Computed values

When Ag3Cu2NiBi2 (R3m) is calculated with PBEsol, the cell volume (hexagonal axes) is 417.5 Å³ and the number of atoms in the cell is 24. When CoPt2PdSi4 (Pm) is calculated with r2SCAN, the conventional cell volume (8 atoms) is 112.5 Å³. When SnV6O12 (R-3) is calculated with r²SCAN+U, the unit cell volume (hexagonal axes, Z = 3) is 572.9 Å³ and the volume per atom is 10.05 Å³. When FeLa2BiO6 (R-3) is calculated with r2SCAN, the cell volume (hexagonal axes) is 434.7 Å³, the number of formula units Z is 3 and the volume per atom is 14.49 Å³. When BaIrGa3 (P-1) is calculated with r2SCAN, the volume of the unit cell is 241.3 Å³ and the number of formula units Z is 2. We ran r2SCAN on Fe5Ga (C2/m) and found that its cell volume (Z = 2) is 143.4 Å³. When tetragonal BLiO2 (#92) is calculated with r2SCAN, the unit cell volume (16 atoms) is 115.8 Å³ and the volume per atom is 7.240 Å³. We ran r2SCAN on rhombohedral Ba4Pd3 (#166) and found that its unit cell volume (hexagonal axes) is 697.8 Å³ and its number of formula units Z is 3.